DFT results

rhombohedral HfMgO₃ (space group R32) by DFT-PBE → cell volume (hexagonal axes) 355.8 Å³, number of formula units Z 6
MnCoPdNi (space group Pmm2) by SevenNet-l3i5 (machine-learned potential) (remark: doubtful: it relaxed to a cell whose proportions differ from the given one's by over 8%) → cell volume 48.99 Å³, number of formula units Z 1